Calculated properties

Calculations on Sc₄AlInN₆ [Cmmm] with DFT (PBE) yield a cell volume V of 272.0 Å³, a number of formula units Z of 2 and a volume per atom of 11.33 Å³.

With PBE+D3(BJ), we obtain for WMo₃S₈ [Imm2] a conventional cell volume of 415.3 Å³ and a number of atoms in the cell of 24.

Calculations on Si-wadeite (potassium tetrasilicate) with rev-vdW-DF2 yield a conventional cell volume of 365.1 Å³ and a number of formula units Z of 2.

Calculations on Zr₂TaTe₆ [C2/m] with rev-vdW-DF2 yield a volume of the conventional unit cell (18 atoms) of 515.4 Å³.

With optB86b-vdW, we obtain for TaAs [P-62m] a unit cell volume of 120.2 Å³ and a number of atoms in the cell of 6.

Calculations on La₃In₄ [Immm] with DFT (r2SCAN) yield a volume of the unit cell of 446.3 Å³, a number of atoms in the cell of 14 and a volume per atom of 31.88 Å³.

Calculations on bismuth(III) oxyiodide (BiOI) [P3m1] with r²SCAN+rVV10 yield a unit-cell volume (3 atoms) of 74.97 Å³.

With PET-OMAD-S (machine-learned potential), we obtain for PbGeSn₂S₃Se [Pm] a volume of the unit cell of 194.3 Å³ and a number of formula units Z of 1.